Calculated properties

Cr₃Ni₃C₂N₂ (Cm) by SevenNet-0 (machine-learned potential) -> heat of formation -0.12 eV per atom
La₆As₃SeS₂ (C2/m) by r2SCAN+rVV10 -> normalized first moment of the occupied As 4p projected density of states about EF -2.56 eV, 4p orbital population per Se atom (occupied states) 4.5, normalized first moment of the occupied Se 4p projected density of states about EF -4.28 eV, 3p orbital population per S atom (occupied states) 4.6, normalized first moment of the occupied S 3p projected density of states about EF -4.47 eV
Rb₃Sc₃SnSe₈ (R-3m) by r2SCAN+rVV10 -> ΔE_hull 16 meV atom⁻¹, E_coh per atom 4.26 eV per atom, calculated density 4.40 g/cm^3, E_form (SOC) -1.579 eV per atom
Na₃AmBr₆ (R3) by r2SCAN+rVV10 -> volume 30.7 Å³ per atom